{"compound": "Li₂PtGa", "space_group": "F4̄3m", "method": "the RPA on formation and cohesion (on PBEsol's orbitals)", "RPA energy of formation ΔE_f [eV atom⁻¹]": -0.64}
{"compound": "LiNbO2", "space_group": "P63/mmc", "system": "-1.5% biaxial strain in the (0001) plane", "method": "PET-MAD-S 1.6 (machine-learned potential)", "strain energy per atom [meV/atom]": 6.291, "average in-plane stress (tensile positive) [GPa]": -7.229}
{"compound": "B2 CoFe", "space_group": "Pm-3m", "system": "(110) surface, 6.0 Å film", "method": "r2SCAN meta-GGA", "electron work function [eV]": 4.90}
{"compound": "InAlP₂", "space_group": "P4̄m2", "system": "-0.8% [110] uniaxial strain", "method": "GGA-PBEsol", "volume per atom [Å3/atom]": 22.7}
{"compound": "Rb2LaIO6", "space_group": "Fm-3m", "method": "GGA-PBE", "volume per atom [Å3/atom]": 16.2}
{"compound": "Al2BAs3", "space_group": "I-4m2", "system": "-0.5% biaxial strain in the (110) plane", "method": "GGA-PBEsol", "lattice parameter a [angstrom]": 3.766, "c-axis lattice parameter [angstrom]": 16.54, "calculated density [g/cm^3]": 4.099, "⟨d_NN⟩ [angstrom]": 2.297, "minimum first-shell distance around B [angstrom]": 2.191, "maximum first-shell bond length around boron [angstrom]": 2.191}
{"compound": "Ti2AlN", "space_group": "P63/mmc", "system": "-2.4% biaxial strain in the (0001) plane", "method": "revPBE", "density of states within about 0.2 eV of the Fermi energy [states/eV per atom]": 0.445}
{"compound": "YGaAlN₃", "space_group": "Imm2", "method": "DFT-LDA", "reciprocal of the direction-averaged inverse hole effective mass [m₀]": 0.446}
{"compound": "CdZr(BO₃)₂", "space_group": "R3̄", "method": "G₀W₀@r2SCAN", "theoretical smallest vertical QP gap minus fundamental QP gap (G₀W₀ without e–h interaction) [eV]": 0.52}
{"compound": "rocksalt strontium selenide", "method": "HSE06 hybrid DFT", "theoretical lowest direct bandgap [eV]": 3.74, "expt.": "smallest direct gap = 4.47 eV (NaCl type, single crystal, 2 K, direct gap at X point)"}
{"compound": "Y2ZnCu", "space_group": "Fm-3m", "method": "GGA-PBEsol", "B_0 [GPa]": 72}
{"compound": "Sr6MgH12Br2", "space_group": "P-3", "method": "r2SCAN meta-GGA", "net magnetization [μB/atom]": 0.00}
{"compound": "TiGe", "space_group": "P6₃/mmc", "method": "r2SCAN meta-GGA", "remark": "doubtful", "volume per atom [Å3/atom]": 21.4}
{"compound": "YRuPO", "space_group": "P4/nmm", "method": "phonons alone in PBEsol, at 300 K", "electron λ_mfp(300 K) [nm]": 6.0}
{"compound": "YScPdCu", "space_group": "P4/nmm", "method": "r2SCAN meta-GGA", "calculated density [g/cm^3]": 6.54, "energy above the convex hull of competing phases [meV/atom]": 36, "E_coh per atom [eV atom⁻¹]": 4.59, "DOS at E_F [per eV per atom]": 0.71}
{"compound": "SnSi₇", "space_group": "R3m", "system": "ε_biax = +1% in the (0001) plane", "method": "GGA-PBE", "strain energy per atom [meV/atom]": 2.249, "average in-plane stress (tensile positive) [GPa]": 1.688}
{"compound": "NaHg₂", "space_group": "Fd3̄m", "method": "DFT-LDA", "lowest zone-center optical phonon frequency (negative if imaginary) [cm^-1]": 28.57}
{"compound": "LiAcTl₂", "space_group": "Fm3̄m", "method": "r2SCAN meta-GGA", "theoretical VBM–CBM gap [eV]": 0.00}
{"compound": "GeSi₃O₈", "space_group": "Pmmm", "system": "applied [001]–[100] shear of +0.75%", "method": "GGA-PBEsol", "lowest zone-center optical phonon frequency (negative if imaginary) [cm^-1]": 192.6}
{"compound": "SrMg₂Sb₂", "space_group": "P3̄m1", "method": "r2SCAN+rVV10", "calculated density [g/cm^3]": 4.20, "E_coh per atom [eV atom⁻¹]": 3.16, "expt.": "density = 4.2 g/cm³ (Al2CaSi2 type, X-ray density)"}
{"compound": "Ca₃SnTe₄", "space_group": "R3̄m", "method": "r2SCAN meta-GGA", "theoretical VBM–CBM gap [eV]": 1.61}
{"compound": "GeSbTe₂I", "space_group": "P3̄m1", "method": "r2SCAN+D4", "net magnetization [μB/atom]": 0.00}
{"compound": "scheelite-type LiBiF₄", "method": "r2SCAN meta-GGA", "E_f [eV atom⁻¹]": -2.81}
{"compound": "Ta₃Ru₂Al", "space_group": "P4/mmm", "method": "AM05", "density of states within about 0.2 eV of the Fermi energy [states/eV per atom]": 0.684}
{"compound": "WC-type molybdenum phosphide", "system": "ε_biax = +3% in the (101̄0) plane", "method": "r2SCAN meta-GGA", "lowest zone-center optical phonon frequency (negative if imaginary) [cm^-1]": 362.0}
{"compound": "Li₅Tm₃Mg₂N₆", "space_group": "C2", "method": "r2SCAN meta-GGA", "remark": "4f levels left out", "theoretical VBM–CBM gap [eV]": 2.57}
{"compound": "CoNiGeSi (001)", "space_group": "P2₁/m", "system": "5.8 Å thin film", "method": "r2SCAN meta-GGA", "electron work function [eV]": 4.51}
{"compound": "BeGeN2", "space_group": "I-42d", "method": "HSE06 hybrid DFT", "net magnetization [μB/atom]": 0.00}
{"compound": "Y3ScGaInN6", "space_group": "Cm", "method": "GGA-PBE", "remark": "doubtful: the cell and its end members may not have kept one structure", "mixing energy relative to Y₃Sc₂InN₆ and Y₃Ga₂InN₆ in the Cm structure [meV/atom]": 8.430}
{"compound": "hcp hafnium", "space_group": "P6₃/mmc", "system": "applied [11̄00]–[112̄0] shear of +4.5%", "method": "PET-OMat-S (machine-learned potential)", "lowest zone-center optical phonon frequency (negative if imaginary) [cm^-1]": 71.48}
{"compound": "MgHg₂Te₃", "space_group": "I4̄m2", "method": "GGA-PBEsol", "remark": "without LO-TO splitting", "highest optical phonon frequency at Γ [cm^-1]": 254}
{"compound": "CsPb₂Br₅", "space_group": "I4/mcm", "method": "DFT-LDA", "reciprocal of the direction-averaged inverse hole effective mass [m₀]": 1.159}